Calculated properties

SrPt<sub>3</sub>Ga<sub>4</sub> in P4/mmm was studied in DFT (r2SCAN), where its conventional cell volume equals 152.7 Å³ and its number of atoms in the cell equals 8.
CaTiGa in P4/nmm was studied in WC, where its unit cell volume (6 atoms) equals 134.9 Å³.
Mn6SnGeC2 in P4/mmm was studied in DFT-PBE, where its unit-cell volume (10 atoms) equals 113.3 Å³.
KLaO<sub>2</sub> in R-3m was studied in DFT (LDA), where its volume of the conventional unit cell (hexagonal axes) equals 212.5 Å³ and its number of atoms in the cell equals 12.
Within hybrid DFT (HSE06), MgAu<sub>2</sub>ThS<sub>4</sub> in C2/c is found to have a unit cell volume (32 atoms) of 832.3 Å³ and a volume per atom of 26.01 Å³.
Li<sub>2</sub>IrSb in F-43m was studied in DFT (r2SCAN), where its volume of the conventional unit cell equals 240.8 Å³, its number of atoms in the cell equals 16 and its volume per atom equals 15.05 Å³.
CrRhO<sub>3</sub> in R32 was studied in hybrid DFT (HSE06), where its cell volume V (hexagonal axes) equals 300.9 Å³ and its number of atoms in the cell equals 30.
Within r2SCAN+U+rVV10, MnRuO<sub>3</sub>(SO<sub>4</sub>) in Cmc2<sub>1</sub> is found to have a volume of the unit cell (40 atoms) of 725.2 Å³.
GaSb (gallium antimonide) was studied in r2SCAN+D3(BJ), where its conventional cell volume (8 atoms) equals 227.3 Å³.
Fe<sub>2</sub>PoO<sub>5</sub> in P4/mmm was studied in r2SCAN+U, where its cell volume V (8 atoms) equals 111.4 Å³ and its volume per atom equals 13.92 Å³.
PtPb2 in Fm-3m was studied in DFT (r2SCAN), where its cell volume equals 308.3 Å³, its number of formula units Z equals 4 and its volume per atom equals 25.69 Å³.
Within DFT (LDA), TiC (titanium carbide) in P6<sub>3</sub>mc is found to have a cell volume of 89.85 Å³ and a number of atoms in the cell of 8.
TiTaRe3 in Fmm2 was studied in DFT (r2SCAN), where its volume of the unit cell equals 309.2 Å³ and its number of atoms in the cell equals 20.
Within r2SCAN+SOC, Zr<sub>6</sub>AuAg in Pm-3 is found to have a unit cell volume (Z = 1) of 168.6 Å³.
CuGaSi<sub>2</sub>As<sub>4</sub> in I-4 was studied in r2SCAN+rVV10, where its conventional cell volume (Z = 2) equals 333.3 Å³.
Within DFT (r2SCAN), LaPtGa<sub>2</sub> in Cmcm is found to have a unit cell volume of 340.7 Å³, a number of formula units Z of 4 and a volume per atom of 21.30 Å³.
GaAs (gallium arsenide) was studied in SevenNet-0+D3(BJ) (machine-learned potential), where its unit-cell volume (Z = 4) equals 183.1 Å³.
Pb<sub>6</sub>CdSe<sub>7</sub> in I4/mmm was studied in GFN1-xTB (tight binding), where its unit cell volume equals 728.5 Å³ and its number of formula units Z equals 2.
KInH<sub>2</sub> in Cmcm was studied in MACE-MPA-0 (machine-learned potential), where its unit cell volume (16 atoms) equals 359.6 Å³ and its volume per atom equals 22.47 Å³.
rock-salt SnTe in Fm-3m was studied in PET-MAD (a learned potential that was trained on r2SCAN), at its own relaxed structure and not DFT's, where its cell volume equals 260.4 Å³, its number of formula units Z equals 4 and its volume per atom equals 32.55 Å³.
LiZrBi in P4/nmm was studied in N12, where its unit cell volume equals 140.0 Å³, its number of formula units Z equals 2 and its volume per atom equals 23.34 Å³.
Within DFT (r2SCAN), TlAlPAs in Pmm2 is found to have a conventional cell volume of 200.1 Å³ and a number of atoms in the cell of 8.
Ti2WSi6 in C222 was studied in DFT (r2SCAN), where its conventional cell volume equals 246.8 Å³ and its number of formula units Z equals 2.
Sc<sub>2</sub>Se in P-3m1 was studied in revTPSS, where its conventional cell volume equals 67.43 Å³ and its number of formula units Z equals 1.